DFT results

Compound; Symmetry; Theory; Wavenumber of the most intense infrared band [cm^-1]; Intensity of the strongest IR band [km/mol]; sum of IR intensities [km/mol]; Highest polar LO phonon frequency [cm^-1]
Al3K4Si3O12Cl sodalite; -; r²SCAN; 999; 5401; 13343; 1086
GeV3O9; Cc; r²SCAN+U and HSE06; 853; 3008; 18039; 1020
copper(I) chromite; R-3m; r²SCAN+U and HSE06; 505; 1612; 2108; 771
ZnCdHg2S4; I-42m; r²SCAN; 206; 1575; 2733; 302